Calculated properties

rutile titanium dioxide (space group #136)
functional: HSE06 hybrid DFT
cell volume V (Z = 2): 61.91 Å³

LaY2O4I (space group #123)
functional: BEEF-vdW
cell volume (8 atoms): 158.3 Å³
volume per atom: 19.79 Å³

NaBH4 (space group P42/nmc)
functional: BLYP
conventional cell volume: 116.8 Å³
number of atoms in the cell: 12

Ge2Te3Se (space group #8)
functional: rVV10
volume of the unit cell: 395.9 Å³
number of formula units Z: 2

dry ice (carbon dioxide)
functional: rev-vdW-DF2
unit-cell volume: 170.2 Å³
number of atoms in the cell: 12

LaMoN3 (space group #26)
functional: r2SCAN-L
unit cell volume (10 atoms): 138.3 Å³

ordered Ba0.5Sr0.5HfO3 (space group #225)
functional: r2SCAN meta-GGA
unit cell volume (40 atoms): 565.8 Å³
volume per atom: 14.14 Å³

Zn2YIn3Ge2N8 (space group C2)
functional: r2SCAN meta-GGA
cell volume V: 439.4 Å³
number of formula units Z: 2

InO (space group I4/mmm)
functional: MS2
volume of the conventional unit cell: 145.6 Å³
number of atoms in the cell: 8

Zr6GeSb2 (space group #190)
functional: GGA-PBEsol
unit-cell volume (Z = 2): 383.1 Å³
volume per atom: 21.28 Å³

CuPt-ordered InGaSb2 (space group R3m)
functional: GGA-PBE
unit cell volume (hexagonal axes, 12 atoms): 405.0 Å³
volume per atom: 33.75 Å³

ZrSnS3Se (space group #156)
functional: DFT-LDA
conventional cell volume: 132.2 Å³
number of atoms in the cell: 6

V3Ru4Zn (space group #47)
functional: r2SCAN meta-GGA
unit-cell volume: 106.5 Å³
number of formula units Z: 1
volume per atom: 13.31 Å³

Ba2Rh3Cd (space group R-3m)
functional: r2SCAN meta-GGA
conventional cell volume (hexagonal axes, 18 atoms): 389.0 Å³

CsInZnSe2 (space group Cmme)
functional: r2SCAN+D4
volume of the unit cell (Z = 4): 666.3 Å³
volume per atom: 33.32 Å³

KCo2Sb2 (space group I4/mmm)
functional: GGA-PBEsol
unit cell volume (Z = 2): 223.6 Å³

Ga8Te5Se2S (space group #6)
functional: r2SCAN+D3(BJ)
volume of the conventional unit cell: 447.5 Å³
number of formula units Z: 1

K2Li4Ac2BiSb3 (space group #8)
functional: PET-MAD-S 1.6 (machine-learned potential)
cell volume: 739.6 Å³
number of atoms in the cell: 24

Ti3Zn2Ge (space group P4/mmm)
functional: r2SCAN meta-GGA
unit cell volume: 92.18 Å³
number of atoms in the cell: 6
volume per atom: 15.36 Å³

ordered MoTe0.5Se0.5S (space group #156)
functional: r2SCAN+rVV10
volume of the unit cell: 244.9 Å³
number of atoms in the cell: 12
volume per atom: 20.41 Å³

SrNi2(PO4)2 (space group R-3)
functional: r2SCAN+U
conventional cell volume (hexagonal axes): 437.2 Å³
number of atoms in the cell: 39

Mg2Pd5ZnB2 (space group #127)
functional: r2SCAN meta-GGA
unit-cell volume: 268.2 Å³
number of atoms in the cell: 20

Y5Rh4Cu (space group #123)
functional: r2SCAN meta-GGA
unit cell volume: 201.4 Å³
number of atoms in the cell: 10

ZrWMo2 (space group Fm-3m)
functional: GGA-PBEsol
conventional cell volume (Z = 4): 263.4 Å³
volume per atom: 16.46 Å³

MoIr (space group P4/mmm)
functional: PET-MAD-S 1.6 (machine-learned potential)
conventional cell volume (2 atoms): 29.65 Å³

AlGa (space group #187)
functional: WC
conventional cell volume: 34.44 Å³
number of formula units Z: 1
volume per atom: 17.22 Å³

BaGa2SnO6 (space group #123)
functional: GGA-PBEsol
unit cell volume: 115.7 Å³
number of atoms in the cell: 10

SbBr3 (space group C2/m)
functional: DFT-LDA
volume of the conventional unit cell (Z = 4): 512.0 Å³

Ta2MoN3 (space group #143)
functional: r2SCAN meta-GGA
unit cell volume (Z = 2): 134.9 Å³

Sc6Ge (space group C2/m)
functional: r2SCAN meta-GGA
cell volume: 656.0 Å³
number of atoms in the cell: 28

CuCo (space group #187)
functional: GGA-PBE
unit cell volume (Z = 1): 22.94 Å³

YScSi2O7 (space group #5)
functional: r2SCAN meta-GGA
unit cell volume (22 atoms): 268.3 Å³